DFT results

formula	space group	theory	mean Al–neighbor distance (4 nearest neighbors) [Å]
AlGaMgTe4	C2, No. 5	HSE06	2.629